Calculated properties

At the HSE06 hybrid DFT level, a tetragonal Al2Pt3Nb(101) slab (P4/mmm, no. 123) (5.5 Å thick) shows a density of electronic states g(E) within roughly 0.2 eV on either side of the Fermi level of 0.321 states/eV per atom.

According to rSCAN, MgAl (Pm-3m) has a density of electronic states g(E) within roughly 0.2 eV on either side of the Fermi level of 0.337 states/eV per atom and an average vF of 13.49 10⁵ m/s.

According to LAK, monoclinic Mo2La2C3 (C2/m, no. 12) (ε_biax = -1.5% in the (100) plane) (remark: doubtful: the average over energy may be far from the value at the Fermi level itself, and can even change the other way) has a density of electronic states g(E) within roughly 0.2 eV on either side of the Fermi level of 0.379 states/eV per atom.

At the r2SCAN+rVV10 level, hexagonal vanadium aluminum carbide (P6_3/mmc, no. 194) (in the Ta2AlC lattice) shows a density of electronic states g(E) within roughly 0.2 eV on either side of the Fermi level of 0.724 states/eV per atom.

At the r2SCAN+rVV10 level, cubic potassium hexachlorotantalate(IV) (Fm-3m, no. 225) (ε_biax = +1% in the (110) plane) shows a density of electronic states g(E) within roughly 0.2 eV on either side of the Fermi level of 1.002 states/eV per atom.

At the r2SCAN meta-GGA level, orthorhombic FeUSe3 (Cmcm, no. 63) (remark: doubtful: it relaxed to a cell whose proportions differ from the given one's by over 8%) shows a density of electronic states g(E) within roughly 0.2 eV on either side of the Fermi level of 0.234 states/eV per atom, a spin polarization near the Fermi level of 74.17 % and a largest on-site spin moment of 3.412 μB.

At the HSE06 hybrid DFT level, Hf2WTiSi4 (Pmm2) shows a density of electronic states g(E) within roughly 0.2 eV on either side of the Fermi level of 0.395 states/eV per atom.

At the r2SCAN+rVV10 level, tetragonal RhFeSe2 (P-4m2, no. 115) shows a density of electronic states g(E) within roughly 0.2 eV on either side of the Fermi level of 0.409 states/eV per atom and an average vF of 4.237 10⁵ m/s.

According to mBEEF, orthorhombic GeSi7C2 (Imm2, no. 44) (pressurized to 1.5 GPa) has a density of electronic states g(E) within roughly 0.2 eV on either side of the Fermi level of 0.079 states/eV per atom.

According to vdW-DF-cx, the (001) surface of V2RhPd2 (I4/mmm) (9.4 Å film) has a density of electronic states g(E) within roughly 0.2 eV on either side of the Fermi level of 0.725 states/eV per atom.

According to optPBE-vdW, an orthorhombic AlPtSc(001) slab (Pnma, no. 62) (11.3 Å thick) has a density of electronic states g(E) within roughly 0.2 eV on either side of the Fermi level of 0.638 states/eV per atom.

At the r2SCAN+SOC level, cubic CdCu7 (Fm-3m, no. 225) shows a density of electronic states g(E) within roughly 0.2 eV on either side of the Fermi level of 0.299 states/eV per atom.